Calculated properties

r2SCAN+rVV10 run on WC-type ZrTe(101̄1)/TiO₂(101) [I4₁/amd] interface (remark: this method failed a lab check: work of separation) finished: work of separation = 2.39 J/m²
DFT-r2SCAN run on Y₃Au₄Al₂ [C2/m, #12] finished: colour CIELAB (L*) = 79, colour CIELAB (a*) = 1, colour CIELAB (b*) = 10, colour CIELAB (C*) = 10
DFT-r2SCAN run on MnRuIrSi [F-43m] finished: unscreened plasma energy of free electrons = 3.12 eV, lowest plasmon = 20.04 eV, sunlight absorbed by an opaque piece = 49 %, daylight through a 10 nm film = 23 %, mean interband ε2 from 800 to 2500 nm = 20
r2SCAN+rVV10 run on LiPtIn2 [Fm-3m] finished: volume = 17 Å³/atom
DFT-r2SCAN run on quadruple perovskite NaCu₃Ru₄O₁₂ finished: magnetic moment = 0.3 μB/atom
HSE06+SOC run on NaAsS₂ [P2₁/c, #14], valence-band holes finished: highest power factor over relaxation time (300 K) = 9.3 ×10¹⁰ W/(m K² s), highest power factor over relaxation time (600 K) = 20 ×10¹⁰ W/(m K² s), highest power factor over relaxation time (900 K) = 24 ×10¹⁰ W/(m K² s)
r2SCAN with HSE06 band edges run on MgZn4S5 [P3m1], Gd on Zn's site, site 1b at 1/3 2/3 0.1 (remark: further charges may be stable) finished: zero phonon line (hole capture at charge 0) = 3.26 eV, relaxation energy (hole capture at charge 0) = 0.29 eV, mean phonon energy (hole capture at charge 0) = 44 meV, lower bound on the Huang Rhys factor (hole capture at charge 0) = 6.6, classical barrier to nonradiative capture (hole capture at charge 0) = 7.73 eV, emission peak if radiative (hole capture at charge 0) = 2.98 eV
MS2 run on B2 NiAl finished: formation energy = -0.6 eV/atom [lab value: formation enthalpy = -120 kJ/mol (B2)]
DFT-r2SCAN run on CuAu-ordered GaAlN₂, neutral N monovacancy (V_N), N-rich finished: unrelaxed formation energy = 5.35 eV, change of net moment = 1 μB
N12 run on Ag₂Zn₃Al [R3̄m, #166] finished: density of states within about 0.2 eV of the Fermi level = 0.294 states/eV per atom
r2SCAN+rVV10 run on C₁₈H₂₄N₂O₁₀S₂ [P1̄, #2] finished: electrons per atom (filled shells, N 2p) = 4.0, band centre from the valence band top (filled shells, N 2p) = -7.29 eV, electrons per atom (filled shells, S 3p) = 1.5, band centre from the valence band top (filled shells, S 3p) = -6.60 eV
AM05 run on cubic InN, substitutional Ru on the In site (Ru_In), 1 in 16 (remark: doubtful: it includes the strain energy of another functional's geometry) finished: substitution energy = 2.4 eV
DFT-r2SCAN run on CuAl2PN4 [I-42m], (101) surface finished: surface ionization energy = 4.7 eV
DFT-PBEsol run on Co2PdPtFe8 [C2/m] finished: mean distance from the Fe site to its 12 nearest neighbours = 2.603 Å
r2SCAN+rVV10 with HSE06 band edges run on tetragonal Nb₃Si₂(110) on tetragonal AgGaS₂(101) (remark: this method failed a lab check: a barrier's change between two metals on one substrate) finished: electron barrier = 0.86 eV, hole barrier = 1.41 eV
DFT-r2SCAN run on CuAu₂Sn₄ [C2/m, #12] finished: absorption of a small sphere in water (400 to 700 nm) = 11 μm²/μm³, absorption of a small sphere in water (700 to 1350 nm) = 2.4 μm²/μm³
DFT-r2SCAN run on Rb₂PbUO₆ [Fm3̄m, #225] finished: volume = 16 Å³/atom
DFT-r2SCAN run on LaPd₂Zn₄ [P4₂/mnm, #136] finished: absorption of a small sphere in water (400 to 700 nm) = 17 μm²/μm³, absorption of a small sphere in water (700 to 1350 nm) = 5.5 μm²/μm³
PBEsol on HSE06 bands run on LiNbO₂ [P6₃/mmc, #194], valence-band holes finished: highest phonon energy = 87 meV
r2SCAN+rVV10 run on rhombohedral Zr₃O(112̄3)/cubic InP(110) interface (remark: this method failed a lab check: work of separation) finished: work of separation = 2.77 J/m²
DFT-r2SCAN run on Y₄Ni₄Al [C2/m, #12] finished: field gradient Vzz (Al) = 2.13 ×10²¹ V/m², field gradient's asymmetry (Al) = 0.60, quadrupole coupling size (Al) = 7.56 MHz, highest NQR line (Al) = 2.14 MHz
r2SCAN with HSE06 band edges run on InGa₂N₃ [Cmc2₁, #36], substitutional vanadium on the Ga site (remark: further charges may be stable) finished: zero phonon line (hole capture at charge +1) = 1.44 eV, relaxation energy (hole capture at charge +1) = 0.47 eV, mean phonon energy (hole capture at charge +1) = 81 meV, lower bound on the Huang Rhys factor (hole capture at charge +1) = 5.8, classical barrier to nonradiative capture (hole capture at charge +1) = 0.50 eV, emission peak if radiative (hole capture at charge +1) = 0.97 eV
DFT-r2SCAN run on Mn₄Sb₃ [C2/m, #12] finished: states at the Fermi level = 0.40 per eV per atom
r2SCAN+U run on KMgUBr₆ [P3̄1c, #163] finished: magnetisation = 0.11 T